Q: What does r²SCAN+rVV10 give for GaSnSbSe$_{5}$ (P3m1)?
A: The density ρ is 5.54 g/cm³, the decomposition energy (negative if stable) is 53 meV atom⁻¹, the cohesive energy (E$_{coh}$) is 3.27 eV atom⁻¹ and the density of states at the Fermi energy is 0.16 per eV per atom.

Task: estimate the MACE-MPA-0 (machine-learned potential) result for MgHfZn (P4/nmm) (remark: doubtful: it relaxed to a cell whose proportions differ from the given one's by over 8%).
Answer: lowest ω$_{opt}$(Γ) (< 0 if imaginary) 76.60 cm-1

Q: What does r²SCAN+U give for a neutral missing molybdenum atom (v$_{Mo}$) in Mo$_{2}$O$_{3}$ (R$\bar{3}$c) (Mo-rich)?
A: The defect formation enthalpy ΔH$_{f}$ is 2.86 eV.

Q: What does DFT-HSE06 give for ZnBe$_{3}$Se$_{4}$ (1 1 0) (P$\bar{4}$3m) (ZnBeSe$_{2}$-terminated, with Se beneath, from the bulk band edges)?
A: The E$_{vac}$ − E$_{VBM}$ is 6.29 eV.

Q: What does DFT-r2SCAN give for Cr$_{5}$MoSi$_{2}$ (P$\bar{4}$m2)?
A: The ΔH$_{f}$ is -0.14 eV atom⁻¹.

Task: estimate the DFT-r2SCAN result for ordered ScZr$_{0.5}$Ti$_{0.5}$N$_{2}$ (P2/m) (remark: metallic, and in good metals electrons carry most of the heat).
Answer: B/G 1.34, compressional wave velocity 9.51 km s⁻¹, sound velocity v$_{T}$ (shear mode) 5.82 km s⁻¹, Debye velocity 6.42 km s⁻¹, Θ$_{D}$ 858 K and theoretical minimum κ$_{L}$ 2.4 W/(m·K)

Task: estimate the DFT-r2SCAN result for SrMg$_{2}$ZnSn (I4mm).
Answer: maximum ρλ over the transport axes 21.0 ×10⁻¹⁶ Ω m²

Task: estimate the DFT-r2SCAN result for ScHf$_{5}$P$_{6}$ (C2/m).
Answer: maximum ρλ over the transport axes 14.8 ×10⁻¹⁶ Ω m²

Task: estimate the DFT-HSE06 result for Sr3Al2ZrO8 (P-3m1).
Answer: calculated min. direct gap 5.15 eV and calculated SOC-corrected band gap 5.06 eV

Task: estimate the r²SCAN+rVV10 result for Rb$_{2}$CrSe$_{2}$ (Ibam).
Answer: volume 32.1 Å³ per atom

Task: estimate the M08-HX result for Be$_{2}$Al$_{2}$Si$_{2}$P$_{5}$N (P1) (under uniaxial strain of -3.6% in the [100] direction, other dimensions fixed).
Answer: calculated minimum direct band gap 4.002 eV

Q: What does DFT-HSE06 give for CaAlO(BO3) (Ccc2)?
A: The calculated min. direct gap is 6.59 eV and the calculated SOC-corrected band gap is 6.59 eV.

Q: What does DFT-r2SCAN give for PaTi2O6 (P-31m)?
A: The magnetic moment per atom is 0.00 μ_B/atom.

Task: estimate the DFT-r2SCAN result for Ti$_{4}$Ru$_{5}$Zn (P4/mmm).
Answer: bulk resistivity at room temperature 12.0 uOhm cm

Q: What does r²SCAN+rVV10 give for C$_{19}$H$_{11}$Cl$_{2}$N$_{3}$O$_{2}$S (P$\bar{1}$)?
A: The ⟨q$_{Bader}$⟩(C) is 0.22 e, the ⟨q$_{Bader}$⟩(H) is 0.13 e, the ⟨q$_{Bader}$⟩(O) is -1.22 e, the ⟨q$_{Bader}$⟩(N) is -1.00 e, the ⟨q$_{Bader}$⟩(S) is 0.17 e and the ⟨q$_{Bader}$⟩(Cl) is -0.22 e.

Task: estimate the DFT-r2SCAN result for KBiHf$_{2}$O$_{6}$ (Amm2).
Answer: hole effective mass (harmonic mean over directions) 1.756 mₑ

Q: What does r²SCAN+rVV10 give for Al$_{2}$HfTe$_{5}$ (C2/m)?
A: The density ρ is 5.59 g/cm³, the decomposition energy (negative if stable) is 31 meV atom⁻¹ and the cohesive energy (E$_{coh}$) is 4.00 eV atom⁻¹.

Q: What does PBEsol0 give for NaGdSe$_{2}$ (R$\bar{3}$m) (-2.4% isotropic strain within the (0001) plane) (remark: without LO-TO splitting)?
A: The highest Γ-point phonon frequency is 199 cm-1.

Q: What does DFT-r2SCAN give for Y4NiTe (Pnma)?
A: The Te 5p orbital occupancy per atom is 4.4 and the centroid of the occupied Te 5p PDOS (E$_{F}$ = 0) is -4.31 eV.

Task: estimate the r²SCAN + SOC result for holes in Li$_{7}$TaO$_{6}$ (R3).
Answer: Seebeck coefficient at 300 K and a carrier concentration of 1e+18 cm⁻³ 607 uV/K, Seebeck coefficient at 300 K and a carrier concentration of 1e+19 cm⁻³ 410 uV/K, Seebeck coefficient at 300 K and a carrier concentration of 1e+20 cm⁻³ 222 uV/K and Seebeck coefficient at 300 K and a carrier concentration of 1e+21 cm⁻³ 99 uV/K

Task: estimate the r²SCAN+rVV10 shifted to the HSE06 gap result for C$_{4}$H$_{4}$Li$_{2}$O$_{6}$ (P2$_{1}$/c).
Answer: direct absorption onset at α = 1 μm⁻¹ 6.24 eV, calculated absorption onset energy minus bandgap 0.02 eV, direct absorption onset at α = 10 μm⁻¹ 6.47 eV, linear absorption coefficient (direct transitions, 589 nm) 0.00 per μm and photovoltaic efficiency limit of a 0.5 μm film from direct optical transitions 0.0 %

Task: estimate the r²SCAN+rVV10 result for ordered Cs$_{0.25}$Rb$_{0.75}$Br (Pm$\bar{3}$m).
Answer: volume 42.1 Å³ per atom

Q: What does DFT-r2SCAN give for SrCd3Ti4O12 (Im-3)?
A: The V$_{zz}$ at the Sr nucleus is 0.00 ×10²¹ V/m², the V$_{zz}$ at the Cd nucleus is 19.4 ×10²¹ V/m², the Cd-site field-gradient asymmetry parameter is 0.03, the V$_{zz}$ at the Ti nucleus is -0.45 ×10²¹ V/m², the Ti-site field-gradient asymmetry parameter is 0.00 and the modulus of the titanium nuclear quadrupole coupling e²Qq/h is 2.66 MHz.

Task: estimate the DFT-r2SCAN result for Hf$_{8}$C$_{3}$N$_{4}$ (C2/m).
Answer: bulk elastic modulus 246 GPa

Q: What does DFT-r2SCAN give for Ta2Ga3Al3 (P-4m2)?
A: The Drude plasma frequency is 1.88 eV, the √⟨v_F²⟩ is 3.88 ×10⁵ m/s, the ρ$_{0λ}$ product is 62.8 ×10⁻¹⁶ Ω m², the minimum plasma frequency is 1.62 eV, the largest principal plasma frequency is 2.00 eV and the electrical resistivity times electron mean free path (ρ·λ) for transport along the best axis is 58.2 ×10⁻¹⁶ Ω m².

Q: What does WC give for Cs$_{2}$Sr$_{2}$PBi (P4mm) (remark: doubtful: it includes the strain energy of another functional's geometry)?
A: The ΔH$_{f}$ is -0.74 eV atom⁻¹.

Q: What does DFT-r2SCAN give for TiRuO$_{3}$ (0 0 1) (P2$_{1}$/m) (13.4 Å thick film)?
A: The E$_{vac}$ − E$_{VBM}$ is 5.47 eV.

Task: estimate the r²SCAN+rVV10 result for a P6$_{3}$/mmc Hf$_{3}$Al$_{3}$C$_{5}$(0001)/P4$_{2}$/mnm MnF$_{2}$(101) stack (remark: this method failed a lab check: work of separation).
Answer: ideal work of separation (W$_{sep}$) 2.08 J m⁻²

Q: What does HISS give for TiVRhGa (F-43m)?
A: The highest spin moment of any atom is 2.594 μB.

Task: estimate the r²SCAN+rVV10 result for Tl2PtBr4Cl2 (C2/m).
Answer: V$_{zz}$ at the Tl nucleus 1.93 ×10²¹ V/m², Tl-site field-gradient asymmetry parameter 0.17, V$_{zz}$ at the Br nucleus 53.3 ×10²¹ V/m², Br-site field-gradient asymmetry parameter 0.03, modulus of the bromine nuclear quadrupole coupling e²Qq/h 398 MHz and frequency of the uppermost Br NQR line 199 MHz

Q: What does DFT-r2SCAN give for Y$_{4}$MnZn (P$\bar{1}$)?
A: The magnetic moment per atom is 0.00 μ_B/atom.

Q: What does DFT-r2SCAN give for VNi14Al (P4/mmm)?
A: The V$_{zz}$ at the V nucleus is -1.02 ×10²¹ V/m², the V-site field-gradient asymmetry parameter is 0.00, the modulus of the vanadium nuclear quadrupole coupling e²Qq/h is 1.28 MHz, the frequency of the uppermost V NQR line is 0.275 MHz, the V$_{zz}$ at the Al nucleus is -0.04 ×10²¹ V/m² and the Al-site field-gradient asymmetry parameter is 0.00.